## Bi2In2Na2Sb5As (Pmn21, orthorhombic)
strained cells' levels (r2SCAN, without spin-orbit coupling) results
electrons' deformation potential: 3.2 eV